Calculated properties

[r²SCAN] CaV4O6 [Cmcm]: cell volume V = 454.1 Å³, number of formula units Z = 4